DFT results

We ran r2SCAN with HSE06 band edges on a CdTa/amorphous HfO$_2$ stack (remark: a learned potential made the glass; doubtful) and found that its Schottky barrier to the valence band is 4.20 eV.
When monoclinic O6 Pt1 Ru1 Sr2 (space group C2/m) is calculated with DFT-r2SCAN, the orbital-resolved DOS at E$_F$ for Sr 4d (eV⁻¹ per Sr atom) is 0.012, the orbital-resolved DOS at E$_F$ for Pt 5d (eV⁻¹ per Pt atom) is 0.27, the orbital-resolved DOS at E$_F$ for Ru 4d (eV⁻¹ per Ru atom) is 0.77 and the orbital-resolved DOS at E$_F$ for O 2p (eV⁻¹ per O atom) is 0.078.
We ran r2SCAN+rVV10 on K2InPuCl6 (space group P21/c) and found that its electron density-of-states effective mass is 13 mₑ, its effective density of states in the conduction band at 300 K is 1.1e+21 cm^-3, its separation between the lowest conduction band and the next one of the same spin is 0.00 eV, its energy of the opposite-spin conduction band minimum above the CBM is 1.62 eV, its hole DOS mass m$_{dh}$ is 24 mₑ and its effective density of states in the valence band at 300 K is 3e+21 cm^-3.
We ran DFT-r2SCAN on trigonal Ac1 Li1 Pt2 Sn2 (space group P$\bar{3}$m1) and found that its N(E$_F$) is 0.52 per eV per atom.
When conduction-band electrons in orthorhombic Li4 S4 Sn1 (space group Pnma) is calculated with r2SCAN + SOC, the Seebeck coefficient at 600 K and a carrier concentration of 1e+18 cm⁻³ is -693 μV/K, the Seebeck coefficient at 600 K and a carrier concentration of 1e+19 cm⁻³ is -495 μV/K, the Seebeck coefficient at 600 K and a carrier concentration of 1e+20 cm⁻³ is -297 μV/K and the Seebeck coefficient at 600 K and a carrier concentration of 1e+21 cm⁻³ is -97 μV/K.
When Mg2Be3S2Se3 (space group R3m) is calculated with BEEF-vdW, the ΔE$_f$ is -1.00 eV/atom.
We ran PBEsol+D3(BJ) on the tetragonal In1 Mg3 Zn2 (110) surface (space group P4/mmm) (9.2 Å film) (remark: doubtful: it includes the strain energy of another functional's geometry) and found that its surface formation energy is 1.17 J m⁻².
When rhombohedral La5 N8 Zr3 (space group R$\bar{3}$m) is calculated with DFT-r2SCAN, the mean atomic volume is 15.6 Å^3/atom.
We ran DFT-r2SCAN on the orthorhombic In4 Pt2 Zr5 (301) surface (space group Pnma) and found that its surface formation energy is 1.52 J m⁻².
When Zr on La's site in La3CuSiSe7 (space group P63) (in the growth that favours it most) is calculated with r2SCAN+rVV10 with HSE06 band edges, the defect formation energy of the +1 charge state for E$_F$ at the valence band edge is -0.15 eV, the defect formation energy of the 0 charge state for E$_F$ at the valence band edge is 1.49 eV and the defect formation energy of the -1 charge state for E$_F$ at the valence band edge is 4.06 eV.
When CdZn3Te4 (space group P3m1) is calculated with DFT-r2SCAN, the theoretical band gap E$_g$ is 1.41 eV.
We ran r2SCAN+U on tetragonal Cs1 F8 Np1 Rb2 (space group I$\bar{4}$m2) and found that its distance between the nearest neptunium and fluorine atoms is 2.19 Å, its distance between the nearest rubidium and fluorine atoms is 2.88 Å and its distance between the nearest cesium and fluorine atoms is 2.93 Å.
We ran r2SCAN with HSE06 band edges on O vacancy in Ba5Ta4O15 (space group P-3m1) (site 6i at 0.16 0.84 0.39, in the growth that favours it most) (remark: further charges may be stable) and found that its defect formation energy of the +2 charge state for E$_F$ at the valence band edge is -6.53 eV and its defect formation energy of the +1 charge state for E$_F$ at the valence band edge is -2.89 eV.
We ran DFT-r2SCAN on Rb2GdTmO4 (space group P-3m1) and found that its net magnetic moment excluding Tm 4f moments is 0.00 μB per formula unit.
When trigonal Na1 Np1 P2 Pd2 (space group P$\bar{3}$m1) is calculated with DFT-r2SCAN, the plasma frequency ω$_p$ is 4.21 eV, the root-mean-square Fermi velocity is 5.92 ×10⁵ m/s, the ρλ is 16.7 ×10⁻¹⁶ Ω m², the plasma frequency along the direction where it is lowest is 0.27 eV, the largest principal plasma frequency is 5.16 eV and the ρ$_{0λ}$ along the best axis is 11.1 ×10⁻¹⁶ Ω m².
When orthorhombic Al1 Ga2 N3 (space group Cmc2$_1$) is calculated with DFT-PBEsol, the wavenumber of the lowest-lying optical phonon at the Brillouin zone centre (negative if imaginary) is 151.3 1/cm, the mean κ$_{lat}$ (T = 300 K) is 112.8 W/(m·K) and the mean phonon thermal conductivity κ$_{ph}$ at 300 K, excluding phonon-isotope scattering is 119.9 W/(m·K).
When AgMgF3 (space group R-3c) is calculated with DFT-r2SCAN, the strongest IR peak position is 282 1/cm, the intensity of the strongest infrared line is 398 km/mol, the total infrared absorption intensity is 1197 km/mol and the highest LO frequency of the IR-active modes is 567 1/cm.
We ran DFT-r2SCAN on orthorhombic Ge1 Sc2 (space group Pnma) and found that its electric field gradient V$_{zz}$ at Ge is 7.83 ×10²¹ V/m², its Ge-site field-gradient asymmetry parameter is 0.69, its Ge quadrupolar coupling magnitude is 37.1 MHz and its highest ν$_{NQR}$(Ge) is 5.94 MHz.
We ran HSE06 + SOC on conduction-band electrons in monoclinic Ge1 O5 Sr1 Zr1 (space group C2/c) and found that its max. power factor/τ (T = 300 K) is 2.9 ×10¹⁰ W/(m K² s), its max. power factor/τ (T = 600 K) is 7.7 ×10¹⁰ W/(m K² s) and its max. power factor/τ (T = 900 K) is 13 ×10¹⁰ W/(m K² s).
We ran DFT-HSE06 on rhombohedral Mg2 Pb3 S5 (space group R$\bar{3}$m) and found that its electron effective mass m* is 0.32 mₑ.
When RbBiH2F8 (space group P-1) is calculated with DFT-HSE06, the theoretical minimum direct band gap is 5.17 eV, the theoretical E$_g$ (with SOC) is 5.18 eV and the theoretical lowest direct energy gap with spin–orbit effects is 5.21 eV.
When the aluminum–nitrogen complex (AlMg–NO) in Mg1 O1 is calculated with PBE0, the complex binding energy (Al$_\text{Mg}^{+}$ + N$_\text{O}^{+}$ -> (Al$_\text{Mg}$-N$_\text{O}$)$^{2+}$, positive if bound) is -0.33 eV, the complex binding energy (Al$_\text{Mg}^{+}$ + N$_\text{O}^{0}$ -> (Al$_\text{Mg}$-N$_\text{O}$)$^{+}$, positive if bound) is 0.21 eV and the complex binding energy (Al$_\text{Mg}^{+}$ + N$_\text{O}^{-}$ -> (Al$_\text{Mg}$-N$_\text{O}$)$^{0}$, positive if bound) is 0.88 eV.
When tetragonal Cl5 Mo1 O1 Rb2 (space group I4mm) is calculated with DFT-HSE06, the theoretical minimum direct band gap is 3.02 eV.
When tetragonal B4 Ir4 Y1 (space group P4$_2$/n) is calculated with DFT-r2SCAN, the electric field gradient V$_{zz}$ at Y is 6.03 ×10²¹ V/m², the Y-site field-gradient asymmetry parameter is 0.00, the electric field gradient V$_{zz}$ at B is 1.40 ×10²¹ V/m², the B-site field-gradient asymmetry parameter is 0.65, the B quadrupolar coupling magnitude is 1.38 MHz and the highest ν$_{NQR}$(B) is 0.735 MHz.